DFT results

Calculations on C13H14Cl2CoN2 (space group Imm2) with r2SCAN+rVV10 yield a volume of the unit cell (Z = 2) of 622.7 Å³.
With PBE+U, we obtain for ScAg2NiF7 (scandium silver nickel fluoride) (space group Imma) a volume of the unit cell (44 atoms) of 636.2 Å³.
Calculations on Ti3VC2P2 (space group P-3m1) with PBEsol yield a volume of the unit cell of 189.2 Å³ and a number of atoms in the cell of 16.
With HISS, we obtain for BaZrN2 (barium zirconium nitride) (space group R-3m) a volume of the unit cell (hexagonal axes, 12 atoms) of 187.6 Å³.